Calculated properties

crystal, symmetry, system, experimental value, theory, result
WC-type NbN, -, at a pressure of 7.5 GPa, NbN (phase not stated) at ambient pressure: standard entropy = 34.52 J/(mol K) (298 K), r2SCAN, entropy S at T = 298.15 K 27.06 J/(mol K)
Hf6Zn5Al, Immm, -, -, r2SCAN, energy above the ground-state hull 49 meV atom⁻¹; cohesive energy (E_coh) 4.33 eV/atom; DOS at the Fermi level 0.40 per eV per atom; unrenormalised electronic heat capacity coefficient 11.4 mJ/(mol K²); theoretical density 11.07 g/cm^3; energy of formation including the spin-orbit interaction -0.241 eV/atom
CsCl-type TiRu, -, -, -, r2SCAN, energy above the ground-state hull 0.0 meV atom⁻¹; cohesive energy (E_coh) 6.33 eV/atom; DOS at the Fermi level 0.23 per eV per atom; unrenormalised electronic heat capacity coefficient 1.06 mJ/(mol K²); theoretical density 8.58 g/cm^3
TiAg5, Cmmm, -, -, PBEsol+DMFT, Sommerfeld coefficient γ 27.510 mJ/(mol K²)